Computed values

Crystal  Symmetry  Theory  Result
AlZnCu$_{2}$Pt$_{2}$Ti$_{2}$  P-4m2  r2SCAN  energy above hull 14 meV/atom; cohesive energy 4.86 eV/atom; states at Fermi level 0.68 per eV per atom; unenhanced Sommerfeld coefficient 12.72 mJ/(mol K²); density 10.32 g/cm³; formation energy with spin-orbit coupling -0.661 eV/atom
CoPt6Cu  Fm-3m  r2SCAN  energy above hull 9 meV/atom; cohesive energy 5.47 eV/atom; states at Fermi level 0.84 per eV per atom; unenhanced Sommerfeld coefficient 15.76 mJ/(mol K²); density 18.57 g/cm³; formation energy with spin-orbit coupling -0.094 eV/atom
Rh$_{3}$Y$_{2}$Ge  P6$_{3}$/mmc  r2SCAN  energy above hull 27 meV/atom; cohesive energy 5.64 eV/atom; states at Fermi level 0.67 per eV per atom; unenhanced Sommerfeld coefficient 9.42 mJ/(mol K²); density 8.77 g/cm³
Ti4W2C3S3  C2/c  r2SCAN  energy above hull 95 meV/atom; cohesive energy 6.54 eV/atom; states at Fermi level 0.34 per eV per atom; unenhanced Sommerfeld coefficient 9.7 mJ/(mol K²); density 7.58 g/cm³; formation energy with spin-orbit coupling -0.995 eV/atom